Calculated properties

We ran DFT-LDA on MgTaPt$_{6}$ (Cmmm) and found that its conventional cell volume is 241.0 Å³, its number of atoms in the cell is 16 and its volume per atom is 15.06 Å³.
When NaAgB$_{2}$Te$_{4}$ (I422) is calculated with DFT (PBE), the conventional cell volume is 393.4 Å³ and the number of atoms in the cell is 16.
We ran r2SCAN meta-GGA on BaNb2Ni (P4/nmm) and found that its conventional cell volume (Z = 2) is 177.4 Å³.
When In$_{5}$Sb$_{2}$PS$_{3}$ (Pmm2) is calculated with HSE06 hybrid DFT, the conventional cell volume is 345.5 Å³, the number of formula units Z is 1 and the volume per atom is 31.41 Å³.
When K3GdF6 (P21/c) is calculated with LAK, the conventional cell volume is 370.4 Å³, the number of atoms in the cell is 20 and the volume per atom is 18.52 Å³.
We ran r2SCAN meta-GGA on Ti3Os2 (P4/mmm) and found that its conventional cell volume is 151.3 Å³ and its number of formula units Z is 2.
When β-lead(II) fluoride is calculated with r2SCAN meta-GGA, the conventional cell volume is 207.6 Å³ and the number of formula units Z is 4.
When Zn$_{2}$NBr (Pna2$_{1}$) is calculated with r²SCAN+rVV10, the conventional cell volume (16 atoms) is 282.1 Å³ and the volume per atom is 17.63 Å³.